DFT results

Sc$_{2}$LaBr$_{3}$At$_{6}$ [Cm, #8] by BEEF-vdW -> volume of the unit cell (24 atoms) 1047 Å³
demicheleite-(Br) (BiSBr) [Pnma, #62] by r2SCAN+D4 -> volume of the unit cell 333.2 Å³, number of formula units Z 4, volume per atom 27.77 Å³
MnPrB$_{4}$ [Pbam, #55] by PBE -> volume of the unit cell (24 atoms) 249.8 Å³
chalcopyrite GaCuS$_{2}$ by LDA -> volume of the unit cell 283.1 Å³, number of formula units Z 4, volume per atom 17.69 Å³
Sc$_{2}$Y$_{6}$O [Fm$\bar{3}$m, #225] by LAK -> volume of the unit cell 1030 Å³, number of formula units Z 4
GaPtO$_{2}$ [P6$_{3}$/mmc, #194] by r2SCAN -> volume of the unit cell (Z = 2) 89.60 Å³, volume per atom 11.20 Å³
ZnCd$_{2}$S$_{3}$ [Pmn2$_{1}$, #31] by PBEsol -> volume of the unit cell 272.5 Å³, number of formula units Z 2
Cd3In [Immm] by PBE+D3(BJ) -> volume of the unit cell 186.7 Å³, number of atoms in the cell 8
BaSrGa2 [P4/mmm] by PBEsol -> volume of the unit cell 120.1 Å³, number of formula units Z 1
AlScCa [I4/mmm, #139] by r2SCAN -> volume of the unit cell (12 atoms) 332.4 Å³, volume per atom 27.70 Å³
FeI2 [P-3m1] by rev-vdW-DF2 -> volume of the unit cell (Z = 1) 91.19 Å³, volume per atom 30.40 Å³
2H-TaLiS$_{2}$ by r2SCANh -> volume of the unit cell 124.6 Å³, number of atoms in the cell 8